Calculated properties

Crystal & Space group & System & Theory & Result \\
\hline
ordered CdTe$_{0.25}$Se$_{0.75}$ & Pmm2 & - & HSE06 with spin-orbit coupling where it matters, at 300 K & HSE06 density-of-states hole mass m$_{dh}$ 0.56 m₀ \\
Ag$_2$SnTe$_2$Se & Cmc2$_1$ & - & HSE06 with spin-orbit coupling where it matters, at 300 K & HSE06 density-of-states hole mass m$_{dh}$ 0.67 m₀ \\
alpha-GeTe & R3m & - & HSE06 & HSE06 density-of-states hole mass m$_{dh}$ 0.83 m₀; valence band complexity factor N$_v$*K* from HSE06 8.4; smallest principal hole effective mass (HSE06) 0.18 m₀; HSE06-calculated hole mass m$_h$ along the highest-mass direction 0.25 m₀; min[E$_{VB1}$(k) − E$_{VB2}$(k)] for the top two valence bands near the VBM (HSE06) 1.54 eV; assured hole Fermi surface complexity factor (HSE06) 8.4 \\
VSbO4 & C2/c & carriers: holes & HSE06 with spin-orbit coupling where it matters, at 300 K & HSE06 density-of-states hole mass m$_{dh}$ 3.69 m₀ \\